Calculated properties

## Zn₂Mn(PO₄)₂ (P2₁/c, monoclinic)
r2SCAN+U results
magnetic moment per formula unit: 0.00 μB

## barium zinc tin selenide (BaZnSnSe₄) (Pnnm, orthorhombic)
DFT (r2SCAN) results
magnetic moment per formula unit: 0.00 μB

## BaPdZn₃ intermetallic (Imma, orthorhombic)
DFT (r2SCAN) results
magnetic moment per formula unit: 0.00 μB

## RbRhIO6 (P312)
DFT (r2SCAN) results
magnetic moment per formula unit: 1.00 μB

## strontium iron oxide (Sr₂Fe₂O₅) (C2/c, monoclinic)
r2SCAN+rVV10 results
magnetic moment per formula unit: 0.00 μB

## LiSr₅GdMg₅O₁₂ (P2₁/m, monoclinic)
HSEsol results
remark: the magnetic order is undecided
magnetic moment per formula unit: 7.00 μB

## IrIn₂ intermetallic (Fddd, orthorhombic)
DFT (PBE) results
magnetic moment per formula unit: 0.00 μB

## rhombohedral CeOF
r2SCAN+U results
magnetic moment per formula unit: 1.00 μB

## barium indium phosphide (Ba₃In₂P₄) (C2/c, monoclinic)
hybrid DFT (HSE06) results
magnetic moment per formula unit: 0.00 μB

## FeAl intermetallic (Imma, orthorhombic)
TPSS results
remark: other calculations of this phase find no net moment
magnetic moment per formula unit: 1.91 μB

## Mg13Pb6 (P-3m1)
DFT (r2SCAN) results
magnetic moment per formula unit: 0.00 μB

## CrOCl (Pmmn, orthorhombic)
rev-vdW-DF2 results
magnetic moment per formula unit: 3.0 μB

## MgAg2Zn (Fm-3m)
r2SCAN+rVV10 results
magnetic moment per formula unit: 0.00 μB

## scandium vanadium oxide (ScV₃O₉) (C2/c, monoclinic)
DFT (r2SCAN) results
magnetic moment per formula unit: 0.00 μB

## HfS2 (Pnma)
r2SCAN+rVV10 results
magnetic moment per formula unit: 0.00 μB

## yttrium nitride (Y₄N₃) (R3̄m, rhombohedral)
DFT (r2SCAN) results
remark: the magnetic order is undecided
magnetic moment per formula unit: 0.2 μB

## MnFe₅PtCo intermetallic (Amm2, orthorhombic)
DFT (PBEsol) results
remark: another spin order may be lower
magnetic moment per formula unit: 17.91 μB

## cesium silver cobalt bromide (CsAgCo₂Br₆) (C2/c, monoclinic)
r2SCAN+U+rVV10 results
magnetic moment per formula unit: 0.00 μB

## tin oxide (SnO₂) (Pbcn, orthorhombic)
hybrid DFT (HSE06) results
magnetic moment per formula unit: 0.00 μB

## thallium aluminum phosphide (TlAlP₂) (I4̄2d, tetragonal)
DFT (r2SCAN) results
magnetic moment per formula unit: 0.00 μB

## CrWPt₁₀ intermetallic (I4/mmm, tetragonal)
DFT (r2SCAN) results
remark: doubtful; another spin order may be lower
magnetic moment per formula unit: 2.85 μB

## Ba₂Pt₃ intermetallic (Cmce, orthorhombic)
DFT (r2SCAN) results
magnetic moment per formula unit: 0.00 μB

## cesium lithium thallium chloride (Cs₂LiTlCl₆) (Fm3̄m, cubic)
r2SCAN+rVV10 results
magnetic moment per formula unit: 0.00 μB

## aluminum molybdenum oxide (Al₂MoO₆) (Pbcm, orthorhombic)
DFT (r2SCAN) results
magnetic moment per formula unit: 0.00 μB